Computed values

formula & space group & system & functional & result \\
\hline
AgZnGaTe3 & C2221 & (010) surface & r2SCAN+rVV10 & surface energy 0.46 J m-2 \\
Lu$_{2}$Pb$_{4}$O$_{7}$ & Iba2 & - & r2SCAN with independent particles and HSE06's gap, at 589 nm & birefringence at 589 nm (if below the direct band gap) 0.021; real part of the refractive index at 589 nm (provided the direct gap exceeds the photon energy) 2.34 \\
Li$_{5}$SbS$_{3}$I$_{2}$ & Pnnm & - & DFT-r2SCAN & energy above the convex hull 0.0 meV per atom; atomisation energy per atom 3.20 eV per atom; mass density 3.15 g cm⁻³; E$_{form}$ (SOC) -1.209 eV per atom \\
CaAgMnCl6 & P-31c & - & r2SCAN+U & magnitude of the Cl quadrupole coupling constant 26.4 MHz; maximum chlorine nuclear quadrupole resonance (NQR) frequency 14.0 MHz \\